According to r²SCAN+rVV10 with HSE06 band edges, Cl on the Se site (ClSe) in BaAsSe3 [P2_1/c] (at (0.13, 0.19, 0.95) on a 4e lattice site) has a number of unpaired electrons in the +1 charge state of 0.00, a number of unpaired electrons in the 0 charge state of 1 and a number of unpaired electrons in the -1 charge state of 0.00.
According to r²SCAN+rVV10 shifted to the HSE06 gap, C8H8Br2O6 [P21/c] has a refractive index at 589 nm approximately along c* of 1.59, a refractive index n along [010] at λ = 589 nm of 1.96 and a n (λ = 589 nm, E at 7° to a) of 1.98.
At the r²SCAN+rVV10 level, a random alloy of CuGaTe0.75Se1.25 [I-42d] shows a mean atomic volume of 23.5 A^3/atom.
At the r²SCAN+rVV10 level, NpBi3Tl3S8 [R-3m] shows a convex hull distance ΔE_hull of 10 meV per atom, an E_coh of 3.71 eV/atom, a ρ_calc of 6.80 g/cm3 and a formation energy with SOC of -0.676 eV/atom.
At the r²SCAN+rVV10 level, ordered InTe0.75Se0.25 [P2/c] shows a NN In–Se separation of 2.96 Å and a NN In–Te separation of 3.03 Å.
At the r²SCAN level, CuRhSc3 [Cmcm] shows an abs. cross section per particle volume (small sphere in water, 400–700 nm) of 24 μm²/μm³ and an abs. cross section per particle volume (small sphere in water, 700–1350 nm) of 6.9 μm²/μm³.
According to LAK, uranium tetraboride [P4/mbm] has a lattice parameter along the a axis of 7.139 Å and a lattice constant c of 4.037 Å. Experiment gives UB4 (P4/mbm) a = 7.066, c = 3.97 Å (tetragonal, X-ray diffraction).
At the r²SCAN level, YbMn2Ge2 [I4/mmm] (+0.8% biaxial strain in the (001) plane) (remark: not the ground state) shows a (001) out-of-plane strain of -0.495 %.
At the r²SCAN level, the O 1s core level of CaMoO4 [C2/m] (reference: IrO2, in space group 136) shows a binding energy with respect to the top of the valence band of 528.09 eV, a ΔBE of -1.91 eV, a core-level binding energy shift due to initial-state effects of -3.66 eV and a BE shift due to core-hole screening of 1.74 eV.
At the HSE06+D3 level, ordered Cd0.8Zn0.2Te [R3m] shows a ΔEf of -0.47 eV/atom.
At the r²SCAN level, HfLaGe3 [P6_3/mmc] shows a magnitude of the Hf quadrupole coupling constant of 954 MHz, a highest nuclear quadrupole resonance frequency of hafnium of 204 MHz, a main component Vzz of the EFG tensor at Ge of -4.58 ×10²¹ V/m², an asymmetry parameter of the electric field gradient at Ge of 0.32, a magnitude of the Ge quadrupole coupling constant of 21.7 MHz and a highest nuclear quadrupole resonance frequency of germanium of 3.58 MHz.
According to r²SCAN+rVV10, Np3ScK4Se8 [R-3m] has a net spin moment of 0.75 Bohr magnetons per atom.
At the r²SCAN+rVV10 level, EuRbPSe4 [P2_1/m] shows a main component Vzz of the EFG tensor at Rb of 2.79 ×10²¹ V/m², an asymmetry parameter of the electric field gradient at Rb of 0.85, a magnitude of the Rb quadrupole coupling constant of 9.01 MHz, a highest nuclear quadrupole resonance frequency of rubidium of 5.02 MHz, a main component Vzz of the EFG tensor at Eu of -7.33 ×10²¹ V/m² and an asymmetry parameter of the electric field gradient at Eu of 0.58.
According to r²SCAN, GaIn2Pd5 [Pbam] has an Im ε_inter at ħω = 3 eV of 9.0 and an Im ε_inter at ħω = 5 eV of 6.4.
At the r²SCAN+rVV10 and r²SCAN level, NbS2F2 [P-1] shows a wavenumber ν̃ of the most intense IR line of 415 cm-1, an IR intensity of the most intense mode of 736 km/mol, a total infrared absorption intensity of 1397 km/mol and a maximum polar LO phonon wavenumber of 594 cm-1.
According to r²SCAN+rVV10, Bi4Au3La3 [I-43d] has a mean atomic volume of 27.6 A^3/atom.
At the r²SCAN level, BiIn2RuO8 [Cmmm] shows a shear modulus μ of 68.8 GPa, an E-modulus of 182 GPa, a Poisson's coefficient ν of 0.32, a ρ_calc of 7.33 g/cm3, a bulk modulus B of 168 GPa and a universal elastic anisotropy (AU) of 2.4.
At the r²SCAN+rVV10 level, trigonal Si3N4(10-10) with a SiGe(110) overlayer shows an ideal work of separation (W_sep) of 2.53 J/m², a shortest distance across the interface of 1.73 Å and an interface dipole (ID) of 0.717 eV.
At the r²SCAN+rVV10 level, Zr2NpK2S6 [C2/m] shows a size of the spin moment per neptunium atom with spin-orbit interaction included of 3.30 μ_B.
At the r²SCAN+rVV10 level, Y3Sb2As [I4/mmm] shows a magnitude of the As quadrupole coupling constant of 24.9 MHz and a highest nuclear quadrupole resonance frequency of arsenic of 12.4 MHz.
According to r²SCAN, Sn2ZnBeAs4 [I-4] has a Raman shift of the strongest line of 181 cm-1, a percentage of the total Raman spectral area in the strongest line of 21, a scattering efficiency of the strongest Raman-active phonon of 12000 ×10⁻⁹ per cm per sr, a total Raman scattering efficiency of 56000 ×10⁻⁹ per cm per sr and an average ion-clamped dielectric constant of 12.39.
According to r²SCAN, ScCsS2 [P6_3/mmc] (uniaxial [1-100] strain of -1.5%) has a lowest ω_opt(Γ) (< 0 if imaginary) of 48.62 cm-1.
At the r²SCAN level, defect chalcopyrite zinc gallium selenide shows a centroid of the Zn-projected phonon DOS of 143 cm-1, a centroid of the Ga-projected phonon DOS of 178 cm-1 and a centroid of the Se-projected phonon DOS of 155 cm-1.
According to PBEsol+DMFT at 600 K with a fixed double counting, paramagnetic, V4CoNi3Te8 [Pm] (double counting: fixed, bands: pbesol, kelvin: 600) has a paramagnetic DMFT band gap of 0.0 eV, a DFT+DMFT mass enhancement factor of 1.60, a DMFT-calculated electronic heat capacity coefficient per f.u. of 57.5 mJ/(mol K²), a maximum persistent local moment μ_loc (one Cartesian component, paramagnetic DMFT) of 0.70 μ_B and a maximum instantaneous local moment along a single axis (DMFT) of 2.09 μ_B.
At the r²SCAN+rVV10 level, CrP2S6 [R3] shows a centroid of the Cr-projected phonon DOS of 201 cm-1, a centroid of the P-projected phonon DOS of 375 cm-1 and a centroid of the S-projected phonon DOS of 238 cm-1.
According to r²SCAN+DMFT at 600 K, Ni5O4(AsO4)2 [C2/m] has a smaller of the magnetic-ion shares of the valence and conduction band edge states in DMFT, taken as 0 when no gap exists or a wide band sets it of 0.00 %.
According to r²SCAN, ZnAu2AgMg [P2_1/m] has an ε′(633 nm) of -17 and an Im(ε) at 633 nm of 13.
At the r²SCAN level, IrZnF6 [P-31c] (remark: without LO-TO splitting) shows a highest Γ-point phonon frequency of 648 cm-1.
At the r²SCAN+rVV10 level, CuN4H12I4 [C2/m] shows an elastic modulus c46 of -0.6 GPa.
At the r²SCAN+rVV10 level, amorphous Hf71Ti14Al9Zr6 oxide (remark: a learned potential made the glass; this method failed its lab check; its conductivities tend to be low) shows a thermal conductivity at 100 K from Allen-Feldman theory of 0.393 W/m·K, a thermal conductivity at 150 K from Allen-Feldman theory of 0.561 W/m·K, a thermal conductivity at 200 K from Allen-Feldman theory of 0.692 W/m·K, a thermal conductivity at 250 K from Allen-Feldman theory of 0.790 W/m·K, a thermal conductivity at 400 K from Allen-Feldman theory of 0.952 W/m·K and a thermal conductivity at 500 K from Allen-Feldman theory of 1.00 W/m·K.
According to HSE06, Fe2Sr3O8 [R-3m] has a maximum absolute site-projected moment within Fe spheres of 2.35 μ_B and a maximum absolute site-projected moment within O spheres of 0.20 μ_B.
According to r²SCAN+rVV10, In2O3(100) with a PdCoO2(0001) overlayer, lattice match 2 has a shortest distance across the interface of 2.00 Å.